According to r²SCAN, ScMgCsS<sub>3</sub> in Cmcm has a BTE-calculated LTC along the a axis at 300 K using r2SCAN of 3.22 W/mK, a BTE-calculated b-direction phonon thermal conductivity κ<sub>ph</sub> at 300 K in r2SCAN of 0.91 W/mK, a κ<sub>L</sub> along c at 300 K (r2SCAN-BTE) of 2.56 W/mK, a κ-weighted median phonon MFP (r2SCAN, BTE, 300 K) of 7.8 nm, an isotopically pure average lattice thermal conductivity at 300 K (r2SCAN, BTE) of 2.26 W/mK and a 4ph scattering rate Γ<sub>4ph</sub> normalised by the total rate for heat-carrying modes at 300 K (BTE with r2SCAN force constants) of 15.0 %. According to r²SCAN, GaBiTeO<sub>6</sub> in P312 has a BTE-calculated LTC along the a axis at 300 K using r2SCAN of 5.96 W/mK, a BTE-calculated b-direction phonon thermal conductivity κ<sub>ph</sub> at 300 K in r2SCAN of 5.96 W/mK, a κ<sub>L</sub> along c at 300 K (r2SCAN-BTE) of 4.71 W/mK, a κ-weighted median phonon MFP (r2SCAN, BTE, 300 K) of 23.0 nm, an isotopically pure average lattice thermal conductivity at 300 K (r2SCAN, BTE) of 5.57 W/mK and a 4ph scattering rate Γ<sub>4ph</sub> normalised by the total rate for heat-carrying modes at 300 K (BTE with r2SCAN force constants) of 8.3 %.